| Crystal | Symmetry | Case | Theory | Remark | Result | experiment |
|---|---|---|---|---|---|---|
| AlVO4 | P-1 | temperature: 300 | Boltzmann equation in the hybrid HSE06 | - | average κ_L at room temperature (HSE06, BTE) 8.43 W/m·K; κ_L along the lowest-κ direction at room temperature (HSE06, BTE) 7.10 W/m·K; κ_L,max/κ_L,min at room temperature (HSE06, BTE) 1.37; HSE06 mean relative line width of the phonon modes at room temperature from the Peierls-Boltzmann equation 1.26 %; relative coherence contribution to the lattice thermal conductivity at room temperature (BTE, HSE06) 7.75 % | - |
| ordered GeSe₀.₂₅S₀.₇₅ | P1̄ | - | DFT-HSE06 | - | calculated minimum direct band gap 1.69 eV; calculated E_g (with SOC) 1.64 eV | - |
| CaCuSF | P4/nmm | point defect N_S, in the growth limit that most favours this defect | r2SCAN with HSE06 band edges | - | ΔE_f(q = -1) with the Fermi energy at the VBM 5.02 eV | - |
| Mg₂Au₂Al | P4/mbm | - | DFT-r2SCAN | - | optical reflectivity R at 450 nm 82 %; optical reflectivity R at 550 nm 81 %; optical reflectivity R at 633 nm 85 %; optical reflectivity R at 650 nm 86 % | - |
| CaNiCu2 | R-3m | - | DFT-r2SCAN | - | Ni–Cu nearest-neighbor distance 2.43 angstrom; Ca–Ni nearest-neighbor distance 2.92 angstrom; Ca–Cu nearest-neighbor distance 2.94 angstrom | - |
| LuPdAs | P6̄2m | electron transport | r2SCAN + SOC | The undoped crystal's own electrons and holes change the coefficient by 10 μV/K or more up to 10²⁰ per cm³ at 300 K, up to 10²¹ at 600 K and up to 10²¹ at 900 K, and the second set's often at heavier doping and lower temperature too. Those values hang on the overlap, and on giving electrons and holes the same relaxation time. r2SCAN can close a real gap. HSE06 gives these bands no gap | S at carrier concentration 1e+18 cm⁻³ and T = 900 K -3 μV/K; S at carrier concentration 1e+19 cm⁻³ and T = 900 K -3 μV/K; S at carrier concentration 1e+20 cm⁻³ and T = 900 K -9 μV/K; S at carrier concentration 1e+21 cm⁻³ and T = 900 K -49 μV/K | - |
| Fr3P2 | C2/c | - | r2SCAN+rVV10 | - | nearest-neighbour spacing d(P–P) 2.15 angstrom; Fr–P nearest-neighbor distance 3.57 angstrom | - |
| Na2TlVBr6 | P1 | - | r2SCAN+U+rVV10 shifted to the HSE06 gap | - | static index of refraction (electronic only) 1.96; clamped-ion dielectric permittivity ε(∞) 3.83; n(589 nm) 2.13; Δn (long-wavelength limit) 0.029; double refraction for 589 nm light 0.125; energy at which direct absorption first reaches 1 per micrometre 2.26 eV | - |
| LiScPdIn | F4̄3m | - | DFT-r2SCAN | - | wavelength at the reflectance minimum 520 nm; dip reflectance 41 % | - |
| K2GeAs2 | Ibam | - | r2SCAN+rVV10 | - | Ge–As nearest-neighbor distance 2.46 angstrom; K–As nearest-neighbor distance 3.37 angstrom | - |
| Zn₂SiO₄ phase II | - | point defect V_O | DFT-HSE06 | further charges may be stable | charge-state transition level (2+/0) referenced to the VBM 2.90 eV; charge-state transition level (2+/0) under the CBM 1.83 eV | - |
| Rb₂NaAmF₆ | I4/m | - | DFT-r2SCAN | - | abs(m_spin) on Am (SOC) 5.16 Bohr magnetons; net spin magnetisation including spin-orbit coupling 5.83 μB per formula unit | - |
| Y₄ZnN₂S | P6̄m2 | - | DFT-r2SCAN | - | interband ε_2 at 3 eV 4.5; interband ε_2 at 5 eV 5.4 | - |
| NbAu₄ | I4/m | - | PET-OMat-S (machine-learned potential) | - | elastic constant C44 47.25 GPa; Poisson's ratio (Voigt–Reuss–Hill average) 0.399; polycrystalline longitudinal sound velocity 3.410 km s⁻¹; S-wave velocity of the polycrystalline material 1.399 km s⁻¹; Debye temperature (elastic) 180.5 K | - |
| monoclinic GeP | C2/m | - | vdW-DF2 | - | ΔH_f 0.0 eV/atom | formation enthalpy -21 kJ/mol, or -0.109 eV/atom (298.15 K) |
| Ni2Pt | P2/m | - | DFT-r2SCAN | - | largest atom-resolved magnetic moment 1.01 Bohr magnetons; magnetisation μ_0M 0.65 T; magnitude of the spin polarisation P at the Fermi energy 56 %; energy gain of the FM state over the most stable alternative spin configuration 10 meV per magnetic atom | - |
| PdTeICl | P-1 | - | r2SCAN+rVV10 | - | principal EFG component V_zz at the Te site 58.9 ×10²¹ V/m²; Te-site field-gradient asymmetry parameter 0.26; principal EFG component V_zz at the I site -26.5 ×10²¹ V/m²; I-site field-gradient asymmetry parameter 0.52; I quadrupolar coupling constant C_Q (absolute value) 441 MHz; highest ν_NQR(I) 126 MHz | - |
| Zr₆CoSi₂ | P31m | - | SG4 | - | DOS near E_F (about ±0.4 eV) 1.055 states/eV per atom | - |
| Ge | - | C_Ge-P_Ge | DFT-HSE06 | shallow levels aren't counted | q_max (most positive stable charge) 1 e; most negative stable charge state -1 e | - |
| Rb2CaCd2Te4 | C2/m | - | r2SCAN+rVV10 | - | principal EFG component V_zz at the Rb site -0.68 ×10²¹ V/m²; Rb-site field-gradient asymmetry parameter 0.44; Rb quadrupolar coupling constant C_Q (absolute value) 2.19 MHz; highest ν_NQR(Rb) 1.13 MHz; principal EFG component V_zz at the Ca site 2.86 ×10²¹ V/m²; Ca-site field-gradient asymmetry parameter 0.08 | - |
| Nb₅Sn | Cmmm | - | DFT-r2SCAN | - | bare plasma frequency ω_pl 3.79 eV; root-mean-square Fermi velocity 3.45 ×10⁵ m/s; ρλ 13.3 ×10⁻¹⁶ Ω m²; minimum plasma frequency 3.30 eV; ω_p,max 4.49 eV; electrical resistivity times electron mean free path (ρ·λ) for transport along the best axis 9.88 ×10⁻¹⁶ Ω m² | - |
| Ti₂Si | Immm | at the lattice parameters of Ti₂Ga | DFT (LDA) | - | DOS near E_F (about ±0.2 eV) 0.806 states/eV per atom; average band velocity magnitude at E_F 3.096 10⁵ m/s | - |
| Ir | R3̄m | - | PET-OMat-S (machine-learned potential) | - | softest optical mode frequency at q = 0 (negative if unstable) 91.41 cm^-1 | - |
| ZnSb₂O₆ | P4₂/mnm | point defect Cl_O, 4f position, fractional coordinates 0.31, 0.31, 0, optimal growth conditions for forming this defect | r2SCAN with HSE06 band edges | - | ΔE_f(q = +1) with the Fermi energy at the VBM 0.11 eV; ΔE_f(q = 0) with the Fermi energy at the VBM 2.85 eV | - |